| Compound | Symmetry | Case | experiment | Theory | Result |
|---|---|---|---|---|---|
| Na3GdBr3Cl3 | R3, No. 146 | - | - | r²SCAN+rVV10 | shortest Gd–Cl bond length 2.67 Å; shortest Na–Cl bond length 2.80 Å; shortest Gd–Br bond length 2.84 Å |
| Sr2MnAsO6 | I4/m, No. 87 | - | - | r²SCAN+U | Sr RMS displacement per axis at 298 K 0.075 Å; Mn RMS displacement per axis at 298 K 0.061 Å; As RMS displacement per axis at 298 K 0.053 Å; O RMS displacement per axis at 298 K 0.083 Å |
| ScAgGa2 | P4/mmm, No. 123 | - | - | optB86b-vdW | cell volume per atom 17.4 A^3/atom |
| Ba2AsSe3Br | Pnma | N on Se's site, site 8d at 0.21 0.0 0.42 | - | HSE06 | charge-state transition level (0/+1) referenced to the VBM 0.13 eV; charge-state transition level (0/+1) under the CBM 2.46 eV; charge-state transition level (-1/0) referenced to the VBM 1.02 eV; charge-state transition level (-1/0) under the CBM 1.57 eV |
| Y2Cr2C3 | C2/m, No. 12 | - | - | r2SCAN | Y RMS displacement per axis at 298 K 0.066 Å; Cr RMS displacement per axis at 298 K 0.061 Å; C RMS displacement per axis at 298 K 0.077 Å |
| Pd5Cu | Cmmm, No. 65 | (001)-plane biaxial strain: +1.5% | - | r2SCAN | cell volume per atom 14.6 A^3/atom |
| Zn2Hg2SeS3 | P1, No. 1 | same cell size and shape as Zn2Cd2SeS3 | - | DD-r²SCANH | calculated direct gap Eg,dir 1.473 eV |
| NbFeCoAl | F-43m | - | - | r2SCAN | N_4d(EF) of Nb in states/(eV·Nb atom) 0.27; N_3d(EF) of Fe in states/(eV·Fe atom) 0.32; N_3d(EF) of Co in states/(eV·Co atom) 0.32; N_3p(EF) of Al in states/(eV·Al atom) 0.15 |
| PbCdSiS4 | Fdd2, No. 43 | temperature: 300 | - | Boltzmann equation in r²SCAN+rVV10 | lattice thermal conductivity (κxx + κyy + κzz)/3 at 300 K (r2SCAN, BTE) 0.46 W m⁻¹ K⁻¹; lowest principal lattice thermal conductivity at 300 K from the phonon Boltzmann equation with r2SCAN force constants 0.44 W m⁻¹ K⁻¹; κph anisotropy ratio (max/min, 300 K, r2SCAN-BTE) 1.18; r2SCAN+vdW average phonon linewidth-to-frequency ratio at 300 K 4.6 %; coherence fraction κC/(κP + κC) at 300 K in vdW-corrected r2SCAN 43 % |
| SrPt2As2 | P21/c, No. 14 | - | SrPt2As2 (CaBe2Ge2 type, P4/nmm): band gap 0 eV (a metal, no gap) | HSE06 | calculated band gap Eg 0.00 eV |
| C10H10CoN12O2 | P21/c, No. 14 | - | - | r²SCAN+rVV10 | energy above the convex hull 246 meV atom⁻¹; atomisation energy per atom 4.88 eV/atom; calculated density 1.92 g/cc |
| Ca4SbBr5 | C2/m, No. 12 | - | - | r²SCAN+rVV10 | electron DOS effective mass 0.85 mₑ; conduction band effective density of states Nc at 300 K 2e+19 cm^-3; energy separation to the next conduction band 0.62 eV; effective hole mass 0.67 mₑ; density of states effective mass of holes 1.6 mₑ; effective density of states at the valence band edge at 300 K 5.3e+19 cm^-3 |